DFT results

r²SCAN gives La2O11Ti4 (C2/c) an electron density-of-states effective mass of 9.2 m0, a NC (300 K) of 7e+20 cm⁻³, a splitting between the lowest and second-lowest conduction bands of 0.00 eV, a hole effective mass of 4.6 m0, a density-of-states mass md* for holes of 7.5 m0 and an effective DOS Nv (T = 300 K) of 5.2e+20 cm⁻³.

r²SCAN predicts that F2Mg (Pa-3) (temperature: 600 K) has a median mean free path Λ of thermal energy carriers of 3.4 nm, a thermal-conductivity-weighted median phonon group velocity of 3.3 km s⁻¹ and a thermal-conductivity-weighted median phonon lifetime of 1.2 ps.